{"compound": "Ca3RhGe3", "space_group": "Cmcm", "method": "DFT (r2SCAN)", "imaginary part of the interband dielectric function at 0.5 eV": 16, "imaginary part of the interband dielectric function at 0.75 eV": 15, "imaginary part of the interband dielectric function at 1 eV": 16, "imaginary part of the interband dielectric function at 1.25 eV": 16, "imaginary part of the interband dielectric function at 1.5 eV": 17, "imaginary part of the interband dielectric function at 2 eV": 20}
{"compound": "AgPtPS2", "space_group": "Cmc21", "method": "DFT (r2SCAN)", "largest linear electro-optic coefficient [pm/V]": 4.35, "max. electro-optic FOM (n³r) [pm/V]": 212, "max. EO figure of merit n³r/ε_r (ε_r parallel to the field) [pm/V]": 14.0}